{"formula": "BaSr3Zr4O12", "sg": "Pm", "xc": "r²SCAN", "root-mean-square displacement of barium atoms along a at 298 K [Å]": 0.076, "root mean square displacement (RMSD) of Ba along the crystallographic b axis at 298 K [Å]": 0.075, "Ba c-axis RMS displacement at 298 K [Å]": 0.079, "root-mean-square displacement of strontium atoms along a at 298 K [Å]": 0.088, "root mean square displacement (RMSD) of Sr along the crystallographic b axis at 298 K [Å]": 0.093, "Sr c-axis RMS displacement at 298 K [Å]": 0.096}
{"formula": "triclinic C₇H₁₀Al₃FNO₁₂P₃", "sg": "No. 2", "case": "point defect V_F", "xc": "r²SCAN+rVV10 with HSE06 band edges", "remark": "further charges may be stable", "unpaired-electron count n_unp at a net charge of +1": 0.00, "unpaired-electron count n_unp at a net charge of 0": 1}
{"formula": "cubic perovskite TlMnCl3", "sg": "Pm-3m", "xc": "r²SCAN", "highest spin magnetic moment among all atomic sites [Bohr magnetons]": 4.486, "measured": "TlMnCl3 (phase not stated): ordered moment = 4.7 μB (for Mn, 77 K)"}
{"formula": "tetragonal TiAu₄Zn₃", "sg": "No. 141", "xc": "GGA-PBEsol", "ρ_calc [g/cm3]": 13.67, "average nearest-neighbor distance [Å]": 2.720, "cell length a [Å]": 6.187, "cell length c [Å]": 13.10}
{"formula": "tetragonal NdPaO₄", "sg": "No. 141", "xc": "r²SCANh, of the electrons alone, at long wavelengths", "optical birefringence": 0.032, "refractive index": 2.183}
{"formula": "trigonal La₃Sb₂Se", "sg": "No. 164", "xc": "r²SCAN+rVV10", "resistivity–mean free path product along the worst axis [×10⁻¹⁶ Ω m²]": 44.2}
{"formula": "Y4GaSi3", "sg": "Pmm2", "xc": "r²SCAN", "C11 [GPa]": 179, "C12 [GPa]": 58.3, "C13 [GPa]": 27.7, "C22 [GPa]": 153, "C23 [GPa]": 47.0, "C33 [GPa]": 189}
{"formula": "tetragonal Cs₂N₃I", "sg": "No. 127", "xc": "HSE06+BSE", "binding energy of the first direct exciton [eV]": 2.525, "n(589 nm) with excitonic effects": 1.844}